Simulation summary

Os2NpSi2 [I4/mmm, no. 139] by DFT (r2SCAN) → conventional cell volume (10 atoms) 168.7 Å³
ScLaSe3 [Cmcm, no. 63] by DFT (r2SCAN) → unit cell volume 506.8 Å³, number of formula units Z 4
PbAu4 [I4/m, no. 87] by DFT (r2SCAN) → cell volume V (Z = 2) 198.7 Å³
Si(CN2)2 [Pn-3m] by r2SCAN+rVV10 → cell volume V (14 atoms) 291.9 Å³, volume per atom 20.85 Å³
RhCu [Pmmn] by DFT (r2SCAN) → volume of the unit cell 51.24 Å³, number of formula units Z 2, volume per atom 12.81 Å³
Ti2RuBiO6 [R3, no. 146] by SevenNet-l3i5 (machine-learned potential) → cell volume (hexagonal axes, Z = 3) 350.0 Å³, volume per atom 11.67 Å³
AlZr2C [R-3m, no. 166] by MACE-MPA-0 (machine-learned potential) → unit cell volume (hexagonal axes) 204.6 Å³, number of formula units Z 3
RbClF [I4/mmm] by DFT (LDA) → cell volume (Z = 4) 271.0 Å³
Cd3AgPt3Co [P4mm, no. 99] by PET-OMat-S (machine-learned potential) → conventional cell volume 136.5 Å³, number of atoms in the cell 8
BeOsMo [Ima2, no. 46] by DFT (r2SCAN) → unit cell volume 146.9 Å³, number of formula units Z 4, volume per atom 12.24 Å³
Ag2NiPd9 [P4/mmm, no. 123] by PET-OMat-S (machine-learned potential) → cell volume V (Z = 1) 184.1 Å³
WTeS [P6_3mc, no. 186] by r2SCAN+D4 → volume of the conventional unit cell 128.9 Å³, number of formula units Z 2, volume per atom 21.49 Å³
Al3Pt2Nb [P4/mmm, no. 123] by DFT (LDA) → cell volume V 88.12 Å³, number of formula units Z 1
YAu2GaAl [P4/nmm] by SevenNet-l3i5 (machine-learned potential) → unit cell volume (10 atoms) 200.3 Å³
ZrTi3Se8 [P-4m2] by DFT (r2SCAN) → volume of the unit cell (12 atoms) 290.5 Å³
KBi2F7 [R-3m] by DFT (r2SCAN) → unit cell volume (hexagonal axes, Z = 3) 507.6 Å³